Computed values

compound	symmetry	method	remark	magnetization M [Bohr magnetons per atom]	lab value
orthorhombic MgCoGa	Pnma, orthorhombic	DFT-r2SCAN	-	0.00	-
orthorhombic Ti₂ZnAl₃	Cmmm, orthorhombic	DFT-r2SCAN	-	0.00	-
beta-Cu₂P₂O₇	-	DFT-r2SCAN	-	0.00	-
tetragonal YAu₈	I4/mmm, tetragonal	DFT-r2SCAN	-	0.00	-
tetragonal Ti₄MoRuB₄	P4/m, tetragonal	DFT-r2SCAN	-	0.00	-
tetragonal BiOCl	P4/nmm, tetragonal	optB86b-vdW	-	0.00	-
monoclinic Ba₂LaMoO₆	C2/m, monoclinic	r2SCAN+U	-	0.00	-
tetragonal Mg₅InSi	P4/mmm, tetragonal	DFT-r2SCAN	-	0.00	-
tetragonal Ga₄GeS₄	I-4, tetragonal	DFT-r2SCAN	-	0.00	-
trigonal In₂HfS₅	P-3m1, trigonal	r2SCAN+rVV10	-	0.00	-
WS2	P21/m	DFT-PBE	-	0.00	-
orthorhombic KRu₂Ge₂	Fddd, orthorhombic	DFT-r2SCAN	-	0.00	-
tetragonal K₂TlCl₃	P4/mmm, tetragonal	r2SCAN+rVV10	-	0.00	-
orthorhombic BaGeN₂	Cmce, orthorhombic	r2SCAN+rVV10	-	0.00	-
1T-VCl₂	-	DFT-PBE	-	0.00	-
YTh2SiN5	P-4c2	DFT-r2SCAN	-	0.00	-
hexagonal KLi₂(CO₃)F	P6₃22, hexagonal	HSE06+D3	-	0.00	-
rhombohedral SrCa₂H₄Te	R3m, rhombohedral	DFT-r2SCAN	-	0.00	-
cubic Mn₃AlC	Pm-3m, cubic	TPSS	-	1.26	saturation moment per atom = 0.75 μB (cubic perovskite)
trigonal GaNHF	P3m1, trigonal	r2SCAN+rVV10	-	0.00	-
tetragonal YZrSb	I4/mmm, tetragonal	r2SCAN+rVV10	the magnetic order is undecided	0.11	-
trigonal Cu₃ScS₃	P-31m, trigonal	DFT-HSE06	-	0.00	-
orthorhombic LiBeSbO₄	Imma, orthorhombic	DFT-r2SCAN	-	0.00	-
monoclinic NbSeIBr₂	P2/c, monoclinic	DFT-r2SCAN	-	0.00	-